Simulation summary

Q: What does r²SCAN+rVV10 give for In2ThBr6 [C2/c]?
A: The distance to the next valence band is 0.01 eV.

Task: estimate the r²SCAN+rVV10 result for FrH2 [C2/m].
Answer: mean Bader basin volume (Fr) 45.7 Å³ and mean Bader basin volume (H) 14.2 Å³

Task: estimate the DFT-r2SCAN result for rhombohedral Rb3Ac3PuO8 (rubidium actinium plutonium oxide) [#166].
Answer: electron density of states mass 7.4 m_e, effective density of conduction states at 300 K 5.1e+20 per cm³, distance to the next conduction band of its spin 0.05 eV, distance to the conduction bottom of the other spin 0.67 eV, hole mass 4.5 m_e and hole density of states mass 3.9 m_e

Task: estimate the DFT-r2SCAN result for TaNi6Ga [P4/mmm].
Answer: bulk modulus 222 GPa